DFT results

Mo2O6TiV (R3) / r²SCAN+U / effective hole mass parallel to the ab plane: 7.2 m₀ / hole effective mass along the c axis: 3.2 m₀
BeBr4GaRb (P21/m) / r²SCAN+rVV10 / mh at 6° to [100]: 0.60 m₀ / hole effective mass at 6° from the normal to the ab plane: 4.1 m₀ / hole effective mass along b: 5.3 m₀
Cl6HgNa2Sn (R3) / r²SCAN+rVV10 / effective hole mass parallel to the ab plane: 2.1 m₀ / hole effective mass along the c axis: 1.2 m₀
AmCrO3 (Pnma) / r²SCAN+U / hole effective mass along b: 1.6 m₀ / hole eff. mass (a direction): 7.2 m₀ / hole effective mass along the c axis: 8.2 m₀